LAK predicts that a SnGe4Si(100) slab in I-4m2, #119 (6.1-Å-thick slab passivated with hydrogen) has a surface electron affinity of 3.09 eV. DFT-r2SCAN gives In2Pt9Mo in P4/mmm, #123 a log moment slope with log volume of 1.28 and a hydrostatic bulk modulus of 234 GPa. PET-OMat-S (machine-learned potential) gives Al2MnV3C2 in P3m1, #156 an energy of formation of -0.47 eV/atom. r2SCAN+rVV10 predicts that Ba3In2Se6 in C2/c has an energy above hull of 36 meV/atom, a cohesive energy of 4.20 eV/atom and a density of 5.31 g/cm³. DFT-r2SCAN gives Al4GaAu3La2 in P-4m2, #115 a states at the Fermi level per eV per atom of its element (La 5d) of 0.69, a states at the Fermi level per eV per atom of its element (La 4f) of 0.079, a states at the Fermi level per eV per atom of its element (Au 5d) of 0.074, a states at the Fermi level per eV per atom of its element (Ga 4s) of 0.038, a states at the Fermi level per eV per atom of its element (Ga 4p) of 0.22 and a states at the Fermi level per eV per atom of its element (Al 3p) of 0.28. DFT-HSE06 gives Al5P3Se3 in Pmm2, #25 a net moment of 0.00 μB/atom. DFT-r2SCAN gives SnOsPa in P-62m, #189 a unscreened plasma energy of free electrons of 1.87 eV, a least unscreened plasma energy over polarisations of 1.47 eV, a lowest plasmon of 16.41 eV, a sunlight absorbed by an opaque piece of 47 %, a daylight through a 10 nm film of 17 % and a width of hyperbolic range of 0.00 eV. DFT-r2SCAN predicts that gallium niobate in C2/m, #12 has a bulk over shear modulus of 2.80, a longitudinal sound speed of 7.43 km/s, a transverse sound speed of 3.65 km/s, a mean sound speed of 4.10 km/s, a Debye temperature of 527 K and a minimum lattice thermal conductivity of 1.5 W/(m K).